DFT results

SrRh6Si3As [P-6m2]
functional: DFT-r2SCAN
Drude plasma frequency: 3.36 eV
Fermi-surface rms average of vF: 4.51 ×10⁵ m/s
ρ0 × λ: 20.2 ×10⁻¹⁶ Ω m²
minimum unscreened plasma frequency: 3.34 eV
maximum plasma frequency: 3.39 eV
resistivity × MFP along the best axis: 19.8 ×10⁻¹⁶ Ω m²

RuCo2Ni2Al5 [Amm2], (010) surface plane, 6.0 Å thick
functional: DFT-PBEsol
magnetic moment per atom: 0.00 Bohr magnetons per atom

La2Pd3PtSi4 [P-4m2]
functional: DFT-r2SCAN
dNN(Pd–Si): 2.46 angstrom
dNN(Pt–Si): 2.49 angstrom
dNN(La–Si): 3.25 angstrom

1L-PdS2 on a Nb (110) electrode
functional: r2SCAN+rVV10 with HSE06 band edges
remark: the sheet didn't stay whole; this method failed a lab check: a barrier's change between two contacts, against spectra
Schottky barrier height for electrons: 1.381 eV
Schottky barrier height for holes: 0.856 eV

CsNa3Sr4Cl12 [Im-3]
functional: r2SCAN+rVV10
Sr-site field-gradient asymmetry parameter: 0.00
absolute value of eQV_zz/h at the strontium nucleus: 3.41 MHz
frequency of the uppermost Sr NQR line: 0.569 MHz
electric field gradient (EFG) Vzz at chlorine nuclei: -2.03 ×10²¹ V/m²
Cl-site field-gradient asymmetry parameter: 0.79
absolute value of eQV_zz/h at the chlorine nucleus: 4.01 MHz

Hf5Sn3B [P63/mcm]
functional: DFT-r2SCAN
shear modulus: 84 GPa
tensile modulus: 207 GPa

Er9Fe10Ge10 [Immm]
functional: DFT-r2SCAN
Er 5d PDOS at EF (states/eV/Er atom): 0.47
Fe 3d PDOS at EF (states/eV/Fe atom): 0.71
Ge 4s PDOS at EF (states/eV/Ge atom): 0.014
Ge 4p PDOS at EF (states/eV/Ge atom): 0.17

hexagonal lanthanum oxide [P-3m1], Si-Sr pair (Si(La)–Sr(La))
functional: DFT-HSE06
binding energy of the complex (EF = Ev + Eg/2, > 0 is attractive): 0.31 eV
binding energy of the complex (n-type limit, EF = Ec, > 0 is attractive): 0.03 eV
binding energy of the complex (neutral defects, > 0 is attractive): 4.57 eV

SiSn [P3m1]
functional: DFT-HSE06
lowest zone-center optical phonon frequency (negative if imaginary): 43.59 1/cm

Ba3Pd2Bi4 [C2/m]
functional: r2SCAN+rVV10
optical dielectric constant (real part, 633 nm): 4.6
imaginary part of the dielectric constant at a wavelength of 633 nm: 17

Y2CuAg [P4/mmm]
functional: DFT-r2SCAN
Y 4d orbital occupancy per atom: 2.2
occupied Y 4d band center relative to the Fermi level: -1.87 eV
Cu 3d orbital occupancy per atom: 9.7
occupied Cu 3d band center relative to the Fermi level: -3.09 eV
Ag 4d orbital occupancy per atom: 9.7
occupied Ag 4d band center relative to the Fermi level: -5.28 eV

Ta3Bi5 [Pmma]
functional: r2SCAN+rVV10
density: 11.75 g/cm^3
decomposition energy (negative if stable): 63 meV/atom
E_coh: 4.66 eV/atom
N(EF): 0.78 per eV per atom

Sr2Ca2Bi2Se [I4/mmm], under an applied pressure of 4 GPa
functional: DFT-HSE06
computed electronic band gap: 1.10 eV

breithauptite (nickel antimonide)
functional: DFT-r2SCAN
Ni 3d orbital occupancy per atom: 8.9
occupied Ni 3d band center relative to the Fermi level: -2.30 eV
Sb 5s orbital occupancy per atom: 1.7
occupied Sb 5s band center relative to the Fermi level: -10.01 eV
Sb 5p orbital occupancy per atom: 3.5
occupied Sb 5p band center relative to the Fermi level: -4.09 eV

bilayer with MoSTe on top of MoS2
functional: r2SCAN+rVV10
binding energy Eb: 18.25 meV/Å²
interlayer spacing: 3.664 angstrom
interface dipole energy: -0.158 eV

potassium bismuth tungstate (KBiW2O8) [C2/c]
functional: DFT-r2SCAN
computed direct gap Eg^dir: 3.19 eV
computed SOC-corrected band gap: 2.84 eV